Calculations on Cr4 F11 O1 (P1) with r2SCAN+U yield an elastic constant (C44) of 81.5 GPa, an elastic constant (C55) of 80.5 GPa, an elastic constant (C66) of 55.9 GPa, an elastic constant (C14) of -44.9 GPa, an elastic constant (C15) of -1.4 GPa and an elastic constant (C16) of 2.4 GPa.
Calculations on Gd2 Na1 O6 Os1 (P21/c) with r²SCAN yield a mean Bader charge (Na) of 0.86 e, a mean Bader charge (Gd) of 2.17 e, a mean Bader charge (Os) of 2.29 e and a mean Bader charge (O) of -1.25 e.
With r²SCAN, we obtain for Cu1 Ga2 Zr1 (P4/mmm) a bulk modulus of 122 GPa.
Calculations on O1 Zn1 Zr3 (Cmcm) with r²SCAN yield an elastic constant (C11) of 250 GPa, an elastic constant (C12) of 112 GPa, an elastic constant (C13) of 90.1 GPa, an elastic constant (C22) of 220 GPa, an elastic constant (C23) of 87.1 GPa and an elastic constant (C33) of 244 GPa.
Calculations on LiAt (F-43m) with r2SCAN+rVV10 yield a shear modulus of 4 GPa and a Young's modulus of 12 GPa.
Calculations on In1 O6 W1 Y1 (P42nm) with r²SCAN yield a field gradient Vzz (Y) of 6.69 ×10²¹ V/m², a field gradient's asymmetry (Y) of 0.75, a field gradient Vzz (In) of 2.83 ×10²¹ V/m², a field gradient's asymmetry (In) of 0.88, a quadrupole coupling size (In) of 52.8 MHz and a highest NQR line (In) of 8.22 MHz.
With r²SCAN, we obtain for Al1 As2 Ga2 Sb5 (R3m) a lowest optical phonon at the zone centre (negative if imaginary) of 36.38 cm⁻¹.
In experiments on InAs (F-43m), the surface energy is 0.43 J/m² (single crystal, (110) face, indentation). Calculations on a (21-30)-oriented surface of WZ InAs (InAs-terminated, with InAs beneath) with r2SCAN+rVV10 yield a surface energy of 0.63 J/m².
Calculations on a H interstitial defect (H_i) in Cu1 P2 Se1 (Pbca) with r2SCAN+rVV10 with HSE06 band edges yield an emission width at 300 K (hole capture at charge 0) of 0.28 eV.
Calculations on a (1 1 0)-oriented surface of Ag1 Nb2 P1 S10 (C2/c) (S-terminated, with AgS3, P, Ag and S beneath, from the bulk band edges) with r2SCAN+rVV10 yield a surface ionization energy of 5.54 eV.
Calculations on RhCu2 (P-62m) with PBEsol yield a volume of 12.5 Å³ per atom.
With r²SCAN, we obtain for Cd1 Ge1 Se4 Zn1 (I-4) (-1.2% uniaxial strain along [100]) a lowest optical phonon at the zone centre (negative if imaginary) of 63.30 cm⁻¹, a mean electronic relative permittivity of 6.949 and a long-wavelength refractive index (mean over directions) of 2.636.
With HSEsol, we obtain for Ge2 Sn1 Te4 (P-1) a density of states within about 0.4 eV of the Fermi level of 0.319 states/eV per atom.
Calculations on Ba3RuN3 (P63/m) with r²SCAN yield a mean Bader basin volume (Ba) of 28.8 Å³, a mean Bader basin volume (Ru) of 20.5 Å³ and a mean Bader basin volume (N) of 17.2 Å³.
Calculations on Cl4 Fr1 K1 Mn1 (P21/m) with r2SCAN+U+rVV10 yield a mean Bader charge (Fr) of 0.89 e, a mean Bader charge (K) of 0.87 e, a mean Bader charge (Mn) of 1.36 e and a mean Bader charge (Cl) of -0.78 e.
Calculations on L21 TaCo2Al (-1% biaxial strain in the (110) plane) with PBEsol+DMFT yield a calculated band gap of 0.00 eV.